[r2SCAN meta-GGA] Bi2(SeO4)(TeO3)2 (C2/c): unit cell volume (60 atoms) = 933.6 Å³
[revPBE] Ag (Fm-3m): unit cell volume (4 atoms) = 73.62 Å³
[r2SCAN meta-GGA] Hf6ScInN2 (Amm2): unit cell volume = 364.3 Å³, number of formula units Z = 2
[SOGGA] NaBeP (P63/mmc): unit cell volume (6 atoms) = 100.3 Å³, volume per atom = 16.72 Å³
[PBE0] TlNbO4 (P2/c): unit cell volume = 152.3 Å³, number of atoms in the cell = 12
[r2SCAN meta-GGA] Zr3Sc2Zn (P4/mmm): unit cell volume = 131.8 Å³, number of atoms in the cell = 6, volume per atom = 21.97 Å³
[MACE-MPA-0 (machine-learned potential)] NiZnGa2 (P-3m1): unit cell volume = 66.54 Å³, number of atoms in the cell = 4
[rigid-ion Morse (force field)] tetragonal SrTiO3 (I4/mcm) (remark: doubtful): unit cell volume (Z = 4) = 241.4 Å³, volume per atom = 12.07 Å³
[DFT (PBEsol)] ScPdZn (Cmcm): unit cell volume (12 atoms) = 200.1 Å³, volume per atom = 16.67 Å³
[DFT (PBEsol)] SiGe2Sb4 (P21/m): unit cell volume = 446.6 Å³, number of formula units Z = 2
[r2SCAN meta-GGA] TlGaSnSe4 (I222): unit cell volume (Z = 2) = 437.5 Å³, volume per atom = 31.25 Å³
[r2SCAN meta-GGA] Cu3Ge5P6 (I-43m): unit cell volume = 997.9 Å³, number of atoms in the cell = 56, volume per atom = 17.82 Å³
[HSEsol] η-AuSn4 (Ccce): unit cell volume = 491.8 Å³, number of atoms in the cell = 20
[r²SCAN+U] FeMoO4(OH) (C2/c): unit cell volume = 409.0 Å³, number of formula units Z = 4
[PET-OMat-S (machine-learned potential)] HfCrN2 (P-6) (remark: not the ground state): unit cell volume = 128.4 Å³, number of atoms in the cell = 12
[PBE+D3(BJ)] zinc-blende AlAs (F-43m): unit cell volume = 182.3 Å³, number of formula units Z = 4